DFT results

ZnRuSbO6 (space group P4_2nm) by r²SCAN and HSE06 (remark: signs depend on the cell's orientation) → d15 coefficient -0.4 pC/N, d31 coefficient 0.3 pC/N, d33 coefficient -0.9 pC/N
NiAsF (space group P2_1) by r²SCAN and PBEsol+U (remark: signs depend on the cell's orientation) → d14 coefficient 0.2 pC/N, d16 coefficient -0.4 pC/N, d21 coefficient 4.2 pC/N, d22 coefficient -5.1 pC/N, d23 coefficient 1.0 pC/N, d25 coefficient -4.4 pC/N
SrCaMo2O8 (space group I-4m2) by r2SCAN (remark: signs depend on the cell's orientation) → d15 coefficient 2.4 pC/N, d31 coefficient -0.5 pC/N
Cu2Al2TeSe3 (space group C2) by r2SCAN (remark: signs depend on the cell's orientation) → d14 coefficient 0.3 pC/N, d16 coefficient 0.3 pC/N, d21 coefficient 0.6 pC/N, d22 coefficient -0.3 pC/N, d23 coefficient -0.2 pC/N, d25 coefficient 0.0 pC/N
ZnGa2Se2S2 (space group C2) by r2SCAN (remark: signs depend on the cell's orientation) → d14 coefficient -0.5 pC/N, d16 coefficient 2.8 pC/N, d21 coefficient 1.2 pC/N, d22 coefficient 0.3 pC/N, d23 coefficient -1.3 pC/N, d25 coefficient 0.0 pC/N
Be2Si2As3P (space group C2) by r2SCAN (remark: signs depend on the cell's orientation) → d34 coefficient 1.5 pC/N, d36 coefficient 1.4 pC/N
SrCu2(BO3)2 (space group I-42m) by r²SCAN and HSE06 (remark: signs depend on the cell's orientation) → d14 coefficient -2.7 pC/N, d36 coefficient -0.3 pC/N
BaSn3S4 (space group Pm) by r²SCAN+rVV10 and r²SCAN (remark: signs depend on the cell's orientation) → d31 coefficient -17.0 pC/N, d32 coefficient 11.6 pC/N, d33 coefficient 3.5 pC/N, d35 coefficient 11.5 pC/N
Ag3FeF8 (space group P1) by PBEsol+U (remark: signs depend on the cell's orientation) → d31 coefficient -1.3 pC/N, d32 coefficient -0.3 pC/N, d33 coefficient 1.4 pC/N, d34 coefficient 1.9 pC/N, d35 coefficient -0.6 pC/N, d36 coefficient -1.7 pC/N
K3BiO3 (space group I-43m) by r2SCAN (remark: signs depend on the cell's orientation) → d14 coefficient -0.8 pC/N
Ag3TaS4 (space group P-43m) by r²SCAN+rVV10 and r²SCAN (remark: signs depend on the cell's orientation) → d14 coefficient -4.6 pC/N
MgZn4Te5 (space group P3m1) by r²SCAN+rVV10 and r²SCAN (remark: signs depend on the cell's orientation) → d15 coefficient -3.2 pC/N, d22 coefficient 1.1 pC/N, d31 coefficient -0.2 pC/N, d33 coefficient -0.3 pC/N
ZnIn2SnO6 (space group R3) by r2SCAN (remark: signs depend on the cell's orientation) → d11 coefficient -1.5 pC/N, d14 coefficient 4.1 pC/N, d15 coefficient -5.3 pC/N, d22 coefficient -0.8 pC/N, d31 coefficient -0.5 pC/N, d33 coefficient -5.1 pC/N
Lu2V2O7 (space group P1) by r²SCAN+U and HSE06 (remark: signs depend on the cell's orientation) → d21 coefficient 0.3 pC/N, d22 coefficient 0.2 pC/N, d23 coefficient -0.7 pC/N, d24 coefficient -0.8 pC/N, d25 coefficient 2.0 pC/N, d26 coefficient -0.3 pC/N
Li2ZnSnSe4 (space group Pc) by r2SCAN (remark: signs depend on the cell's orientation) → d11 coefficient -3.7 pC/N, d12 coefficient 1.5 pC/N, d13 coefficient 3.1 pC/N, d15 coefficient -1.0 pC/N, d24 coefficient 1.0 pC/N, d26 coefficient 7.7 pC/N
BN (space group P-6m2) by r²SCAN+rVV10 and r²SCAN (remark: signs depend on the cell's orientation) → d22 coefficient 0.5 pC/N